DFT results

Q: What does DD-RSH-CAM with spin-orbit coupling give for MgAl6P6Te (P63)?
A: The computed energy by which the lowest direct gap exceeds the band gap with the DD-RSH-CAM functional is 0.16 eV.